At the PBEsol+DMFT level, a (110)-oriented PdNi$_{3}$ surface (P4/mmm, No. 123) (5.5-Å-thick slab) shows an electronic heat capacity coefficient γ of 176.60 mJ/(mol K²).
At the PBEsol+DMFT level, Hf2VSi2Ge (Cmmm) shows an electronic heat capacity coefficient γ of 11.676 mJ/(mol K²).
At the PBEsol+DMFT level, a slab model of the (110) surface of Co$_{4}$Ni (roughly 8 Å in thickness, a {210} face of the cubic parent, outermost cobalt substituted with ruthenium) shows an electronic heat capacity coefficient γ of 64.10 mJ/(mol K²).
According to PBEsol+DMFT, Ti$_{2}$Nb$_{2}$CN$_{3}$ (P4/mmm, No. 123) has an electronic heat capacity coefficient γ of 9.112 mJ/(mol K²).
According to PBEsol+DMFT, ScZrRuCo (F-43m) has an electronic heat capacity coefficient γ of 5.652 mJ/(mol K²).
At the PBEsol+DMFT level, HfTi2CrC4 (C2/m) shows an electronic heat capacity coefficient γ of 21.032 mJ/(mol K²).
According to PBEsol+DMFT, Sr2CaFe3Si6 (C2/m) has an electronic heat capacity coefficient γ of 24.71 mJ/(mol K²).
According to PBEsol+DMFT, a (001)-oriented Nb$_{8}$Ir surface (Fmmm, No. 69) (13.7-Å-thick slab) has an electronic heat capacity coefficient γ of 18.693 mJ/(mol K²).
According to PBEsol+DMFT, WTi5ZrN7 (R3m) has an electronic heat capacity coefficient γ of 16.91 mJ/(mol K²).
At the PBEsol+DMFT level, the (100) surface of BaPd2SnSb (P4/nmm) (4.7 Å film) shows an electronic heat capacity coefficient γ of 9.635 mJ/(mol K²).
According to PBEsol+DMFT, orthorhombic LuNiO$_{3}$ ([010]–[100] shear strain: +2.25%) has an electronic heat capacity coefficient γ of 13.695 mJ/(mol K²).
At the PBEsol+DMFT level, a (100)-oriented Zr$_{2}$TiGa$_{2}$ surface (P4/mbm, No. 127) (10.5-Å-thick slab) shows an electronic heat capacity coefficient γ of 25.085 mJ/(mol K²).
At the PBEsol+DMFT level, FeNiAs (P-62m) (remark: not the ground state) shows an electronic heat capacity coefficient γ of 40.23 mJ/(mol K²).
According to PBEsol+DMFT, 3R-NbSe2 (R3m) has an electronic heat capacity coefficient γ of 7.938 mJ/(mol K²). In the lab, NbSe2 (2H, P63/mmc) shows a Sommerfeld coefficient of 18.51 mJ/(mol K²).
At the PBEsol+DMFT level, Sc2NiAg (P4/mmm) shows an electronic heat capacity coefficient γ of 7.316 mJ/(mol K²).
According to PBEsol+DMFT, TiMo$_{3}$V$_{2}$N$_{6}$ (P3m1, No. 156) has an electronic heat capacity coefficient γ of 23.22 mJ/(mol K²).
At the PBEsol+DMFT level, AuCu2GaS4 (I-42m) (+2% biaxial strain in the (001) plane, other dimensions held) shows an electronic heat capacity coefficient γ of 16.208 mJ/(mol K²).
At the PBEsol+DMFT level, CoGaGe (P4/nmm, No. 129) (-2.4% (001) biaxial strain) shows an electronic heat capacity coefficient γ of 4.599 mJ/(mol K²).
According to PBEsol+DMFT, NiPt (Pmma, No. 51) has an electronic heat capacity coefficient γ of 17.748 mJ/(mol K²). When Pt0.5Ni0.5 (alloy, disordered fcc, Fm-3m) is measured, the Sommerfeld coefficient is 12.81 mJ/(mol K²) (polycrystal, disordered, low-temperature specific heat).
According to PBEsol+DMFT, LuCo (R$\bar{3}$m, No. 166) has an electronic heat capacity coefficient γ of 11.372 mJ/(mol K²).
According to PBEsol+DMFT, Ti$_{2}$GaN (R$\bar{3}$m, No. 166) has an electronic heat capacity coefficient γ of 5.160 mJ/(mol K²).
At the PBEsol+DMFT level, Nb6C2ON3 (Cm) (-1.2% biaxial strain in the (001) plane) shows an electronic heat capacity coefficient γ of 4.92 mJ/(mol K²).
At the PBEsol+DMFT level, HfCoSi3 (Cmmm) shows an electronic heat capacity coefficient γ of 3.665 mJ/(mol K²).
According to PBEsol+DMFT, Ti$_{3}$Al (P6$_{3}$/mmc, No. 194) has an electronic heat capacity coefficient γ of 7.792 mJ/(mol K²).